DFT results

compound & space group & theory & net magnetic moment [μB per formula unit] \\
\hline
SrIr2As2 & #139 & r2SCAN+rVV10 & 0.00 \\